1. YCrF6 in Fm-3m: r²SCAN unit cell volume (Z = 4) 540.8 Å³
2. Zn$_2$NiIr$_2$Zr$_3$Mg in Amm2, No. 38: HSE unit cell volume 306.9 Å³, number of formula units Z 2
3. ReTiPb$_2$O$_6$ in C2/m, No. 12: r2SCAN+U unit cell volume (20 atoms) 250.0 Å³
4. Cd$_2$BaP$_2$ in P6$_3$/mmc, No. 194: r²SCAN unit cell volume 257.3 Å³, number of formula units Z 2
5. Ca$_2$NiCN$_3$ in Pmmm, No. 47: r2SCAN+rVV10 unit cell volume 96.18 Å³, number of formula units Z 1, volume per atom 13.74 Å³
6. Ba2CaZr3O9 in Cmmm: MACE-MPA-0 (machine-learned potential) unit cell volume (30 atoms) 452.2 Å³
7. SnSi$_3$O$_8$ in C2, No. 5: rigid-ion Morse (force field) unit cell volume (24 atoms) 354.5 Å³, volume per atom 14.77 Å³
8. gamma-MnS in P6$_3$mc, No. 186: r²SCAN (remark: not the ground state) unit cell volume (Z = 2) 90.18 Å³
9. InY$_3$N$_2$ in P6$_3$/mmc, No. 194: rev-vdW-DF2 unit cell volume (Z = 2) 225.4 Å³
10. ScCuAlIn in Pmmm: GGA-PBEsol unit cell volume 69.69 Å³, number of atoms in the cell 4, volume per atom 17.42 Å³
11. Na7Sr8Mg9 in P-3m1: r²SCAN unit cell volume 897.8 Å³, number of atoms in the cell 24
12. chalcopyrite CdGeP$_2$: HSE unit cell volume 359.5 Å³, number of formula units Z 4